{"compound": "Mg3Hf5", "space_group": "Pmm2", "method": "DFT (r2SCAN)", "real part of the dielectric function at 633 nm": -5.2, "imaginary dielectric function ε_2(633 nm)": 25}